With r²SCAN+U fit to orders, we obtain for magnesium nickel oxide (MgNi2O4) (space group Imma) (transition: Néel) a T_N^MF (total-energy mapping) of 421 K, a Curie-Weiss temperature from energy mapping of -484 K, a magnon bandwidth from energy mapping of 110 meV and a magnon speed from a fit to the energies of magnetic configurations of 40.5 km/s.